Compound  Space group  Case  Method  Remark  Result
BaO<sub>6</sub>V<sub>2</sub>  C2/m  -  r²SCAN  -  electrons per atom (filled shells, Ba 5p) 5.8; band centre from the valence band top (filled shells, Ba 5p) -10.50 eV; electrons per atom (filled shells, V 3d) 2.9; band centre from the valence band top (filled shells, V 3d) -3.26 eV; electrons per atom (filled shells, O 2p) 4.8; band centre from the valence band top (filled shells, O 2p) -2.27 eV
face-centered cubic Pr  -  -  r²SCAN  -  elastic constant (C11) 42.5 GPa; elastic constant (C12) 26.5 GPa; elastic constant (C44) 22.2 GPa
Ag<sub>3</sub>NaS<sub>2</sub>  Fd-3m  -  HSE06  -  calculated band gap 1.95 eV
AuRbS<sub>3</sub>Zr  P2<sub>1</sub>/m  -  r2SCAN+rVV10  -  energy above hull 9 meV/atom; cohesive energy 4.65 eV/atom; density 5.33 g/cm³; formation energy with spin-orbit coupling -1.341 eV/atom
MoIr<sub>3</sub> on an AlN(000-1) substrate  -  -  r²SCAN  -  interface energy 2.59 J/m²
Cu4SiO6  I-42d  -  r2SCAN+U  -  density 5.22 g/cm³; energy above competing phases 69 meV/atom
BeCd<sub>2</sub>MgS<sub>4</sub> (110)  Pmn2<sub>1</sub>  -  r²SCAN  -  surface ionization energy 6.70 eV
Ge<sub>3</sub>Pt<sub>2</sub>Y  C2/m  -  r²SCAN  -  states at Fermi level with spin-orbit coupling 0.26 per eV per atom
Ag<sub>2</sub>CdGeTe<sub>4</sub>  I-4  gap: HSE06, wavelength: 633, pitch: 285, height: 316  an index that was given by hand  with an index that was given by hand  efficiency of a flat lens's zone at 633 nm 83.7 %; film's refractive index n at 633 nm 3.35; film's extinction coefficient k at 633 nm 0.00
Bi<sub>6</sub>GaNb<sub>3</sub>O<sub>18</sub>  P1  -  r2SCAN shifted to the HSE06 gap  -  refractive index at long wavelengths 2.32; electronic permittivity 5.37; refractive index at 589 nm 2.40; birefringence at long wavelengths 0.066; birefringence at 589 nm 0.077; Abbe number 24
CaP<sub>4</sub>Sr<sub>2</sub>  Fdd2  -  HSE06 + SOC  -  undoped conductivity over relaxation time (900 K) 0.0013 ×10¹⁸ per Ω m s
Al<sub>5</sub>Ba<sub>5</sub>Pb  P-6m2  -  r²SCAN  -  unscreened plasma energy of free electrons 2.26 eV; least unscreened plasma energy over polarisations 2.08 eV; lowest plasmon 9.61 eV; sunlight absorbed by an opaque piece 49 %; daylight through a 10 nm film 27 %; width of hyperbolic range 0.00 eV
WMo2Al  Ama2  (010) surface, ending in half a plane of Al over WMo  r²SCAN  -  tensile surface stress averaged over directions 3.4 N/m
Co<sub>5</sub>CuS<sub>8</sub>  F-43m  -  r²SCAN  -  net magnetic moment 0.14 μB/atom
AsBaS<sub>2</sub>  P2<sub>1</sub>/c  -  r2SCAN+rVV10  -  electron mass (at 25° from [101]) 0.58 m_e; electron mass (at 4° from [10−1]) 0.67 m_e; electron mass (along b) 1.6 m_e
W4Rh  R-3m  on the lattice of Nb4Rh  r²SCAN  -  calculated band gap 0.00 eV